Calculated properties

PW91 predicts that AgTaO3 (silver tantalate) [#63] has a unit cell volume (Z = 4) of 353.3 Å³.
PET-OMAD-S (machine-learned potential) gives ZrHf4N5 [#71] a unit cell volume of 229.0 Å³ and a number of formula units Z of 2.
LAK predicts that In2Mg2Co [#123] has a unit cell volume (Z = 1) of 119.5 Å³ and a volume per atom of 23.90 Å³.
r2SCAN+rVV10 predicts that CdMg3Sc4Sb4Te4 [#123] has a unit cell volume of 415.4 Å³, a number of atoms in the cell of 16 and a volume per atom of 25.96 Å³.
GAM predicts that Ir5Ni [P4/mmm] has a unit cell volume of 82.66 Å³ and a number of atoms in the cell of 6.
r2SCAN+rVV10 gives Rb2SeS [P31m] a unit cell volume of 430.3 Å³, a number of formula units Z of 3 and a volume per atom of 35.86 Å³.
r²SCAN predicts that MgCsH3 [#194] has a unit cell volume of 680.4 Å³ and a number of formula units Z of 8.
GGA-PBEsol gives GaPtLi2 [#216] a unit cell volume of 217.8 Å³ and a number of formula units Z of 4.
PET-OMat-S (machine-learned potential) gives AlZnPdRh [#99] a unit cell volume (4 atoms) of 56.06 Å³ and a volume per atom of 14.01 Å³.
HISS gives FeTi2Ta [#40] a unit cell volume of 243.2 Å³ and a number of formula units Z of 4.
r²SCAN predicts that ordered Pd5Zn0.5Hg0.5 [#12] has a unit cell volume of 364.4 Å³ and a number of atoms in the cell of 24.
GGA-PBE gives NiHfB [#216] a unit cell volume of 159.5 Å³, a number of formula units Z of 4 and a volume per atom of 13.29 Å³.
MEAM (force field) gives Fe5Mn [#10] a unit cell volume (6 atoms) of 70.87 Å³.
SevenNet-l3i5 (machine-learned potential) predicts that Pb2Mg2As2O8ClF [C2] has a unit cell volume of 481.3 Å³ and a number of formula units Z of 2.
GGA-PBEsol gives VPdPt2 [P4/mmm] a unit cell volume (Z = 1) of 57.40 Å³.
GGA-PBE gives Al2MoRh [#123] a unit cell volume (Z = 1) of 57.73 Å³ and a volume per atom of 14.43 Å³.
vdW-DF3-opt2 predicts that CsMnBr3 (cesium manganese bromide) [#194] has a unit cell volume of 310.4 Å³, a number of atoms in the cell of 10 and a volume per atom of 31.04 Å³.
r²SCAN predicts that Co4NiNb [#216] (remark: doubtful) has a unit cell volume (24 atoms) of 287.8 Å³ and a volume per atom of 11.99 Å³.
r²SCAN gives AlRh2Si2 [#12] a unit cell volume of 143.6 Å³, a number of formula units Z of 2 and a volume per atom of 14.36 Å³.
HSE06+D3 predicts that Al2Te2ClBr [#8] has a unit cell volume of 406.7 Å³ and a number of atoms in the cell of 12.
PET-OMAD-S (machine-learned potential) predicts that Sn3Ge3SiC [#6] has a unit cell volume of 188.5 Å³, a number of formula units Z of 1 and a volume per atom of 23.56 Å³.
rev-vdW-DF2 predicts that PbCdTeSe [#187] has a unit cell volume (Z = 2) of 308.1 Å³.
r2SCAN+rVV10 predicts that RbZnCl3 [Cmc21] has a unit cell volume of 547.8 Å³, a number of atoms in the cell of 20 and a volume per atom of 27.39 Å³.
r²SCAN predicts that NiCuF7 [#2] has a unit cell volume (18 atoms) of 233.1 Å³.